First-principles data

When Sr2RuSnO6 (space group I4/m, no. 87) is calculated with SevenNet-l3i5 (machine-learned potential) (remark: not the ground state), the cell volume is 264.7 Å³, the number of formula units Z is 2 and the volume per atom is 13.24 Å³.
We ran HSE06 on Bi2CoFeO6 (space group R3, no. 146) and found that its unit cell volume (hexagonal axes) is 351.0 Å³ and its number of formula units Z is 3.
We ran MACE-MPA-0 (machine-learned potential) on Hg2ZnS3 (space group P3m1, no. 156) and found that its unit cell volume (Z = 1) is 148.3 Å³ and its volume per atom is 24.72 Å³.
When HgZnTe2 (space group R3m, no. 160) is calculated with PET-OMAD-S (machine-learned potential), the conventional cell volume (hexagonal axes) is 374.6 Å³ and the number of formula units Z is 3.
When GdRh3Si2 (space group P6/mmm, no. 191) is calculated with PBE, the conventional cell volume (6 atoms) is 97.62 Å³.
When Co2CuBe3 (space group P-3m1, no. 164) is calculated with r2SCAN, the volume of the conventional unit cell (6 atoms) is 52.38 Å³ and the volume per atom is 8.730 Å³.
We ran r2SCAN+rVV10 on Rb2PaPuSe4 (space group P2/m, no. 10) and found that its volume of the conventional unit cell (8 atoms) is 252.2 Å³ and its volume per atom is 31.53 Å³.
When GdIn3 (space group Pm-3m, no. 221) is calculated with BEEF-vdW, the unit cell volume is 104.9 Å³ and the number of atoms in the cell is 4.
When Ba3Pd4Bi2Sb2 (space group P-3m1) is calculated with r2SCAN+rVV10, the unit cell volume is 323.5 Å³ and the number of atoms in the cell is 11.
When rocksalt yttrium monosulfide is calculated with MACE-MPA-0 (machine-learned potential), the cell volume (8 atoms) is 170.0 Å³.
When AlWCAs (space group P3m1, no. 156) is calculated with PBE, the conventional cell volume is 65.20 Å³ and the number of atoms in the cell is 4.
When titanium dioxide(B) (space group C2/m, no. 12) is calculated with GFN1-xTB (tight binding), the unit cell volume (24 atoms) is 253.8 Å³.
We ran r2SCAN+rVV10 on CuRhSnS4 (space group P4122, no. 91) and found that its unit cell volume (Z = 4) is 516.3 Å³.
We ran LDA on NaLaSn2O6 (space group Pmm2, no. 25) and found that its cell volume (Z = 1) is 129.3 Å³.
We ran MS-B86bl on Ti2MoC (space group C2/m, no. 12) and found that its unit cell volume (Z = 2) is 106.5 Å³.
We ran PBE on GeSiO4 (space group P2, no. 3) and found that its conventional cell volume is 248.7 Å³ and its number of formula units Z is 3.
When PbZnSeTe (space group R3m, no. 160) is calculated with PBEsol, the unit cell volume (hexagonal axes) is 396.2 Å³ and the number of atoms in the cell is 12.
We ran rigid-ion Morse (force field) on ZrTiSi2O8 (space group Immm, no. 71) and found that its unit cell volume is 239.7 Å³ and its number of formula units Z is 2.
We ran PET-OMAD-S (machine-learned potential) on CaLiSb (space group I4/mmm, no. 139) and found that its volume of the conventional unit cell (12 atoms) is 301.9 Å³.
We ran r2SCAN on Zn8Se7S (space group F-43m, no. 216) and found that its cell volume V is 1429 Å³ and its number of formula units Z is 4.
We ran r2SCAN+U on BaFeOsO6 (space group P312, no. 149) and found that its unit cell volume is 133.8 Å³ and its number of formula units Z is 1.
We ran HSE06 on LaAlN2 (space group P21/c) and found that its unit cell volume is 234.2 Å³ and its number of atoms in the cell is 16.
When SrPdGe3 (space group Fmm2) is calculated with SevenNet-l3i5 (machine-learned potential), the unit cell volume is 426.3 Å³ and the number of formula units Z is 4.
When NaNiFeF6 (space group P-31c, no. 163) is calculated with r2SCAN+U, the conventional cell volume (Z = 2) is 227.2 Å³.